Simulation summary

* hexagonal NaMgP (P6̄2m): r2SCAN+rVV10 magnetic moment 0.00 μB/formula unit
* monoclinic Pr₂CoAlO₆ (C2/m): r2SCAN meta-GGA (remark: 4f moments left out) total magnetization 0.00 μB per formula unit
* orthorhombic Mn₂IrCo₂PtAl₂ (Imma): DFT (PBEsol) (remark: another spin order may be lower) magnetic moment 9.08 μB per formula unit
* orthorhombic sodium magnesium fluoride (Pnma): r2SCAN meta-GGA total magnetic moment per formula unit 0.00 μB
* monoclinic CrPTe₃ (C2/m): rev-vdW-DF2 (remark: other calculations of this phase find no net moment) total spin moment 2.74 μB per formula unit
* tetragonal CdAl₂SnSb₄ (I4̄): r2SCAN meta-GGA magnetic moment 0.00 μB per formula unit
* monoclinic Ba₃ZnGe₂ (P2₁/c): r2SCAN+rVV10 total spin moment 0.00 μB/formula unit
* cubic CoPtZnAl (F4̄3m): r2SCAN meta-GGA total magnetic moment 0.00 μB/formula unit